Q: What does r2SCAN+rVV10 give for thallium lead copper bromide (Tl2PbCu2Br6) [C2/m]?
A: The shortest Cu–Br bond length is 2.34 Å, the shortest Pb–Br bond length is 2.98 Å and the shortest Tl–Br bond length is 3.30 Å.

Q: What does r2SCAN+rVV10 give for Ag2CuSbSe4 [I-42m]?
A: The bulk modulus B0 is 57 GPa.

Q: What does r²SCAN give for cesium barium vanadium oxide (Cs4BaV6O18) [R3c]?
A: The CBM effective mass is 7.10 m_e.

Task: estimate the HSE06 result for S migration by the interstitial mechanism in BN (zinc-blende, charge 0) (remark: this method missed its lab check).
Answer: activation energy for 3D migration 4.88 eV

Task: estimate the PET-OMat-S (machine-learned potential) result for La3Bi6SbAs2 [C2/m] (+0.5% (010) biaxial strain) (remark: doubtful: it relaxed to a cell whose proportions differ from the given one's by over 8%).
Answer: lowest Γ-point phonon frequency excluding acoustic modes (imaginary reported as negative) 17.28 1/cm

Q: What does r2SCAN with HSE06 band edges give for the point defect La_i in hexagonal La2O3 (remark: further charges may be stable)?
A: The zero-phonon line for hole capture in charge state +2 is 3.96 eV and the mean phonon energy ħω for hole capture at q = +2 is 54 meV.

Q: What does r2SCAN+rVV10 give for sodium thallium antimonide (Na6TlSb4) [C2/c]?
A: The N_6s(EF) of Tl in states/(eV·Tl atom) is 0.026, the N_6p(EF) of Tl in states/(eV·Tl atom) is 0.057, the N_5s(EF) of Sb in states/(eV·Sb atom) is 0.010 and the N_5p(EF) of Sb in states/(eV·Sb atom) is 0.12.

Q: What does r²SCAN give for KDyMo2O8 [Pbcn]?
A: The enthalpy of formation is -2.65 eV/atom.

Task: estimate the WC result for scandium vanadium nitride (Sc3VN4) [Cmmm].
Answer: calculated electronic band gap 0.00 eV

Task: estimate the r²SCAN result for Ba2GeF8 [C2/m] (remark: has imaginary modes).
Answer: minimum phonon frequency (negative if imaginary) -33 1/cm, maximum phonon frequency 684 1/cm and frequency of the highest longitudinal optical (LO) mode at the Γ point 684 1/cm

Q: What does OFR2 give for Sc4FeAl3 intermetallic [P4/mmm]?
A: The cell volume per atom is 17.9 Å³ per atom.

Q: What does PBEsol give for the point defect Eu_Ba in BaAuZn2Ga intermetallic [I4mm] (on 1 of 5 sublattice sites)?
A: The average DOS within approximately ±0.4 eV of the Fermi level is 0.727 states/eV per atom, the spin polarization near the Fermi level is 32.88 %, the net spin magnetisation per cell is 7.207 μB and the highest spin magnetic moment among all atomic sites is 6.811 μB.